DFT results

When orthorhombic Cu2Cs2SeS (Amm2) is calculated with r²SCAN+rVV10, the density-of-states mass of conduction electrons is 0.53 mₑ, the effective density of states for electrons at room temperature is 9.6e+18 per cm³, the gap to the next-higher conduction band is 0.29 eV, the effective mass (holes) is 0.69 mₑ, the m_dh* is 2.4 mₑ and the effective valence band density of states (300 K) is 9.6e+19 per cm³. When triclinic C10H12CuN4O6 (P-1) is calculated with r²SCAN+rVV10, the density-of-states mass of conduction electrons is 21 mₑ, the effective density of states for electrons at room temperature is 2.5e+21 per cm³, the separation between the lowest conduction band and the next one of the same spin is 2.05 eV, the m_dh* is 19 mₑ, the effective valence band density of states (300 K) is 2.1e+21 per cm³ and the energy separation to the next valence band of the same spin is 0.09 eV. We ran r²SCAN+rVV10 on hexagonal HgRb6S4 (P63mc) and found that its density-of-states mass of conduction electrons is 0.37 mₑ, its effective density of states for electrons at room temperature is 5.6e+18 per cm³, its gap to the next-higher conduction band is 1.05 eV, its effective mass (holes) is 6.7 mₑ, its m_dh* is 6.5 mₑ and its effective valence band density of states (300 K) is 4.1e+20 per cm³. When tetragonal ZnNdAsO (P4/nmm) is calculated with r2SCAN, the density-of-states mass of conduction electrons is 0.32 mₑ, the effective density of states for electrons at room temperature is 4.5e+18 per cm³, the gap to the next-higher conduction band is 0.30 eV, the effective mass (holes) is 0.44 mₑ, the m_dh* is 2.0 mₑ and the effective valence band density of states (300 K) is 7.2e+19 per cm³. When Li2PbSnSeS3 (Cm) is calculated with r2SCAN, the density-of-states mass of conduction electrons is 1.1 mₑ, the effective density of states for electrons at room temperature is 2.8e+19 per cm³, the gap to the next-higher conduction band is 0.72 eV, the effective mass (holes) is 0.72 mₑ, the m_dh* is 2.6 mₑ and the effective valence band density of states (300 K) is 1e+20 per cm³. When tetragonal AuRb4O4 (I4/m) is calculated with r2SCAN, the density-of-states mass of conduction electrons is 7.3 mₑ, the effective density of states for electrons at room temperature is 4.9e+20 per cm³, the separation between the lowest conduction band and the next one of the same spin is 2.72 eV, the energy of the opposite-spin conduction band minimum above the CBM is 2.64 eV, the effective mass (holes) is 3.6 mₑ and the m_dh* is 6.2 mₑ. When hexagonal LaHCl2 (P63/mmc) is calculated with r²SCAN+rVV10, the density-of-states mass of conduction electrons is 5.1 mₑ, the effective density of states for electrons at room temperature is 2.9e+20 per cm³, the gap to the next-higher conduction band is 0.00 eV, the effective mass (holes) is 4.7 mₑ, the m_dh* is 12 mₑ and the effective valence band density of states (300 K) is 1.1e+21 per cm³. We ran r²SCAN+U on Cr(OH)F (P212121) and found that its density-of-states mass of conduction electrons is 10 mₑ, its effective density of states for electrons at room temperature is 8.2e+20 per cm³, its separation between the lowest conduction band and the next one of the same spin is 0.27 eV, its effective mass (holes) is 11 mₑ, its m_dh* is 13 mₑ and its effective valence band density of states (300 K) is 1.2e+21 per cm³.